Computed values

AlBP2 (Pmn21), +2.25% uniaxial strain along [100] / LC-ωPBE / calculated band gap Eg 5.96 eV
Al3O6Y (R3, #146), +0.75% axial strain in the [0001] direction / WC / calculated band gap Eg 5.07 eV
Fe3MnTe4 (Cm, #8), absolute temperature 300 K / DFT (r2SCAN) / phonon frequency below which 50% of the heat is carried 27 cm^-1 / phonon frequency below which 90% of the heat is carried 48 cm^-1
BaZnSn2F8 (P-1) / r2SCAN+rVV10 shifted to the HSE06 gap / static index of refraction (electronic only) 1.75 / ε∞ 3.07 / 589 nm refractive index 1.79 / birefringence in the long-wavelength limit 0.084 / birefringence value (Δn) at λ = 589 nm 0.107 / Abbe coefficient 28
Mg3Nb2O8 (C2/m, #12), -1% axial strain in the [100] direction / DFT (r2SCAN) / longest Mg bond length in the first coordination shell 2.097 angstrom / average transverse strain 0.402 %
F5MnV (C2/c, #15) / r2SCAN+U and HSE06 / frequency of the strongest IR mode 544 cm^-1 / intensity of the strongest IR band 808 km/mol / total infrared intensity 2464 km/mol / highest polar LO phonon frequency 707 cm^-1
CaSeSrTe (R3m, #160), Dy(Ca) defect / r2SCAN+rVV10 with HSE06 band edges (remark: 4f levels left out) / (0/+) CTL above the VBM 2.37 eV / (0/+) CTL below the CBM 0.04 eV
Al4Au2Ba (Pnma, #62) / DFT (r2SCAN) / Vzz(Ba) 2.03 ×10²¹ V/m² / ηQ(Ba) 0.40 / magnitude of CQ(Ba) 11.6 MHz / max. NQR freq. (Ba) 5.93 MHz